PET-OMat-S (machine-learned potential) gives MnTe (manganese telluride) (space group Fm-3m) (remark: not the ground state) a cell volume V (Z = 4) of 191.3 Å³ and a volume per atom of 23.91 Å³.

MACE-MPA-0 (machine-learned potential) gives Zr2Pt7 (space group C2/m) a unit cell volume (Z = 2) of 311.4 Å³.

SCAN predicts that TaCrN2 (space group Imm2) has a cell volume of 75.54 Å³, a number of atoms in the cell of 8 and a volume per atom of 9.443 Å³.

r2SCAN gives V6Ni16Si7 G-phase a unit cell volume (Z = 4) of 1329 Å³.

r2SCAN+D3(BJ) gives ordered WSe1.5S0.5 (space group Cm) a cell volume of 479.9 Å³ and a number of atoms in the cell of 24.

BLYP predicts that ε-iron (remark: doubtful) has a unit cell volume of 21.04 Å³ and a number of atoms in the cell of 2.

SevenNet-l3i5 (machine-learned potential) predicts that CoAg (space group R-3m) has a cell volume (hexagonal axes) of 87.79 Å³ and a number of atoms in the cell of 6.

PBEsol predicts that Mn3Co4Sn2 (space group P-3m1) has a cell volume (9 atoms) of 115.0 Å³.

PBEsol gives MgZnSSe (space group P3m1) a unit cell volume of 180.0 Å³ and a number of formula units Z of 2.

r2SCAN+D4 gives rock-salt BaSe (space group Fm-3m) a cell volume (Z = 4) of 290.9 Å³.

r2SCAN predicts that Ag2HgGeTe2S2 (space group C2) has a volume of the conventional unit cell (Z = 2) of 433.7 Å³ and a volume per atom of 27.11 Å³.

PBEsol predicts that ZrTiSi2 (space group Amm2) has a cell volume of 127.9 Å³ and a number of formula units Z of 2.